Computed values

crystal  symmetry  system  theory  result
V5Cr3  P4/mmm  -  r²SCAN  shear modulus 54 GPa
In5GaF8  I-4  holes  r2SCAN + spin-orbit coupling  Seebeck coefficient at 600 K (doping 1e+18 per cm³) 817 μV/K; Seebeck coefficient at 600 K (doping 1e+19 per cm³) 618 μV/K; Seebeck coefficient at 600 K (doping 1e+20 per cm³) 420 μV/K; Seebeck coefficient at 600 K (doping 1e+21 per cm³) 222 μV/K